[r2SCAN meta-GGA] C6H6AgClN4O4 (space group P-1): r2SCAN gap without the coupling = 3.81 eV
[r2SCAN meta-GGA] Na2Ag2ThS4 (space group C2/m): r2SCAN gap without the coupling = 2.04 eV
[r2SCAN meta-GGA] PbInBr3 (space group P21/m): r2SCAN gap without the coupling = 2.38 eV
[r2SCAN meta-GGA] orthorhombic K₂S₃O₆ (space group Pnma, #62): r2SCAN gap without the coupling = 4.05 eV
[r2SCAN meta-GGA] orthorhombic Th₂K₂S₅ (space group Cmce, #64): r2SCAN gap without the coupling = 1.58 eV
[r2SCAN meta-GGA] triclinic C₁₂H₁₁FeNO₅S (space group P1̄, #2): r2SCAN gap without the coupling = 2.90 eV
[r2SCAN meta-GGA] C2H2CaO4 (space group P43212): r2SCAN gap without the coupling = 5.15 eV
[r2SCAN meta-GGA] hexagonal Zn₂CuBa₂P₃ (space group P6₃/mmc, #194): r2SCAN gap without the coupling = 0.10 eV
[r2SCAN meta-GGA] rhombohedral SnZnSbAs (space group R3m, #160): r2SCAN gap without the coupling = 0.13 eV
[r2SCAN meta-GGA] monoclinic PdAg₂Br₈ (space group C2/m, #12): r2SCAN gap without the coupling = 0.54 eV
[r2SCAN meta-GGA] FrIBr2 (space group R-3m): r2SCAN gap without the coupling = 2.09 eV
[r2SCAN meta-GGA] CsGaH4 (space group P42/nmc): r2SCAN gap without the coupling = 5.06 eV